| Compound | Symmetry | System | Theory | Remark | Result |
|---|---|---|---|---|---|
| TiCuGeAs | P4/nmm | - | DFT (r2SCAN) | - | mean Bader basin volume (Ti) 10.5 Å³; mean Bader basin volume (Cu) 12.0 Å³; mean Bader basin volume (Ge) 17.8 Å³; mean Bader basin volume (As) 20.3 Å³ |
| RuC3O3Br2 | C2/m, No. 12 | - | r2SCAN+rVV10 | - | volume 18.9 Å³ per atom |
| VAlO4 | Cmcm, No. 63 | - | SevenNet-0+D3(BJ) (machine-learned potential) | without LO-TO splitting | highest zone-center phonon 900 cm⁻¹ |
| Lu2Pd2Pb | P4/mbm | - | DFT (r2SCAN) | - | unscreened plasma energy of free electrons 4.75 eV; least unscreened plasma energy over polarisations 3.93 eV; lowest plasmon 13.46 eV; plasmonic quality −ε1/ε2 at 633 nm 0.12; sunlight absorbed by an opaque piece 39 %; daylight through a 10 nm film 25 % |
| CaS3O10 | P21/c | - | hybrid DFT (HSE06) | - | calculated least direct gap 7.28 eV; calculated band gap with spin-orbit coupling 7.28 eV |
| Hf2ON2 | I4/mmm, No. 139 | conduction electrons | HSE06 + SOC | - | Seebeck coefficient at 300 K (doping 1e+18 per cm³) -491 μV/K; Seebeck coefficient at 300 K (doping 1e+19 per cm³) -295 μV/K; Seebeck coefficient at 300 K (doping 1e+20 per cm³) -110 μV/K |
| CuH | P63mc | - | revPBE+D3 | - | isotropic shear modulus 38.1 GPa; isotropic Young's modulus 104 GPa; isotropic Poisson's ratio 0.370; elastic constant C11 185 GPa; elastic constant C12 111 GPa; elastic constant C13 107 GPa |
| ZnPt3Ta2 | P4/mmm, No. 123 | - | DFT (r2SCAN) | - | volume 15.5 Å³ per atom |
| Rb3TmB2O6 | P-3m1, No. 164 | - | DFT (r2SCAN) | - | electron mass (in the ab plane) 0.66 m_e; electron mass (along c) 0.42 m_e |
| ZrHfSeO5 | Pm, No. 6 | - | r2SCAN+D3(BJ) | - | bulk modulus 75 GPa |
| In5Ba2As5 | Pnma, No. 62 | - | r2SCAN+rVV10 | - | electron density of states mass 0.38 m_e; effective density of conduction states at 300 K 5.9e+18 per cm³; distance to the next conduction band 0.00 eV; hole mass 0.66 m_e; hole density of states mass 1.7 m_e; effective density of valence states at 300 K 5.4e+19 per cm³ |
| Ni3CoCa2P4 | P-4m2, No. 115 | - | DFT (LDA) | doubtful: the smearing may have much effect on the result | density of states within about 0.2 eV of the Fermi level 0.744 states/eV per atom; largest spin moment on one atom 0.024 μB |
| La3PO3 | C2/m, No. 12 | - | DFT (r2SCAN) | - | shear modulus 27.4 GPa; Young's modulus 74.6 GPa; Poisson ratio 0.36; density 5.68 g/cm³; hydrostatic bulk modulus 87.4 GPa; universal anisotropy index 1.3 |
| Cu2Sc2P3 | C2/m, No. 12 | - | DFT (r2SCAN) | - | bulk modulus 110 GPa |
| Ag2PdBa | Cmcm, No. 63 | - | DFT (r2SCAN) | - | nearest neighbours (Pd–Ag) 2.75 Å; nearest neighbours (Ba–Pd) 3.07 Å |
| Bi2Ni4Zr3Sb2 | I-42m, No. 121 | - | DFT (r2SCAN) | - | shear modulus 63.1 GPa; Young's modulus 159 GPa; Poisson ratio 0.26; density 8.50 g/cm³; hydrostatic bulk modulus 110 GPa; universal anisotropy index 0.06 |